PET-OMat-S (machine-learned potential) gives IrCu7 [P4/mmm] a cell volume V of 97.74 Å³ and a number of atoms in the cell of 8.